We ran r2SCAN+rVV10 with HSE06 band edges on the cubic CdSe(110)/Au2O3(010) heterojunction and found that its valence offset (film less substrate) is 0.57 eV and its conduction offset (film less substrate) is -0.54 eV.